crystal	space group	method	mean atomic volume [Å^3/atom]
Zn2CdSTe2	Imm2, no. 44	DFT-r2SCAN	27.4